composition	volume of the conventional unit cell (measured)
CuSc (CsCl type, Pm-3m, Z = 1, 298 K)	34.52 Å³, or 17.26 Å³ per atom